First-principles data

Crystal	Symmetry	Method	Result
RbCs3OCl2	Immm	GGA-PBEsol	cell volume V 527.4 Å³; number of atoms in the cell 14
AgSbF4	P4/mmm	WC	volume of the unit cell (Z = 1) 87.72 Å³
BaRhIrSn2	I-4m2	GGA-PBEsol	cell volume 233.5 Å³; number of atoms in the cell 10
Ti2CrZn	P4/mmm	GGA-PBEsol	conventional cell volume (Z = 1) 56.97 Å³; volume per atom 14.24 Å³
NiLa4O8	Cmmm	r²SCAN	volume of the unit cell (Z = 2) 357.6 Å³
TaLaSr2O6	C2/m	HSE06	cell volume V 302.5 Å³; number of atoms in the cell 20
Ti3W2C5	P-6m2	MACE-MPA-0 (machine-learned potential)	cell volume V 105.5 Å³; number of formula units Z 1
Ti2Nb2VN5	I4mm	BLYP	unit cell volume (20 atoms) 208.9 Å³; volume per atom 10.45 Å³
Remeika phase Sn13Co4Gd3	-	r²SCAN	unit cell volume (40 atoms) 861.6 Å³
In3Ga4P6As	R3m	MACE-MPA-0 (machine-learned potential)	cell volume V (hexagonal axes, Z = 3) 999.7 Å³
Ra3Sn2Te6	R-3c	HSE06	conventional cell volume (hexagonal axes, Z = 6) 2968 Å³; volume per atom 44.97 Å³
Zn2SSe	Cm	Stillinger-Weber (force field)	unit cell volume 513.3 Å³; number of formula units Z 6
rock-salt rubidium chloride	Fm-3m	SevenNet-0 (machine-learned potential)	unit cell volume (Z = 4) 302.5 Å³
RhRu	R-3m	PET-OMat-S (machine-learned potential)	volume of the unit cell (hexagonal axes) 167.0 Å³; number of formula units Z 6
ZnGaCN3	P-42_1m	r2SCAN+rVV10	unit cell volume 291.6 Å³; number of formula units Z 4
Nb5B8Cl2	R-3m	r²SCAN	volume of the conventional unit cell (hexagonal axes, 45 atoms) 512.1 Å³; volume per atom 11.38 Å³
magnesium germanium diphosphide	Fdd2	LDA	unit-cell volume 687.3 Å³; number of atoms in the cell 32
SrAl2S4	Cccm	PET-OMat-S+D3(BJ) (machine-learned potential)	unit-cell volume (Z = 4) 640.1 Å³; volume per atom 22.86 Å³
TaMg2Li3O6	Fddd	r2SCANh	unit cell volume (Z = 8) 895.7 Å³; volume per atom 9.330 Å³
In2GaNAs2	P3m1	MACE-MPA-0 (machine-learned potential)	cell volume (Z = 1) 135.8 Å³
Ga4NPAs2	Pmm2	PBE+D3(BJ)	conventional cell volume 158.1 Å³; number of atoms in the cell 8; volume per atom 19.76 Å³
PtNbS4	P2/m	GFN1-xTB (tight binding)	unit cell volume (Z = 1) 97.73 Å³
BiCa2O4	Fd-3m	r²SCAN	unit-cell volume 871.9 Å³; number of atoms in the cell 56
TiO2	P42/nmc	PET-OMat-S (machine-learned potential)	conventional cell volume 61.01 Å³; number of atoms in the cell 6
Ni4GeSi3	P21/m	r²SCAN	unit cell volume (16 atoms) 196.0 Å³; volume per atom 12.25 Å³
AlLa	Cmcm	r2SCAN+rVV10	unit cell volume 419.8 Å³; number of formula units Z 8
Ta6Cu3Ag	Amm2	HSE06	unit cell volume (20 atoms) 324.2 Å³
cubic TaBiBa2O6	Fm-3m	GGA-PBEsol	volume of the conventional unit cell 630.3 Å³; number of formula units Z 4
Rh2GdSi2	I4/mmm	r2SCAN0	unit-cell volume (Z = 2) 161.6 Å³; volume per atom 16.16 Å³
α-stannous sulfide	Pnma	GGA-PBEsol	volume of the unit cell (Z = 4) 187.9 Å³
nickel	Fm-3m	GGA-PBE	unit-cell volume (4 atoms) 43.53 Å³; volume per atom 10.88 Å³
CaRb2Cl2I2	I4/mmm	MACE-MPA-0 (machine-learned potential)	volume of the unit cell 552.3 Å³; number of formula units Z 2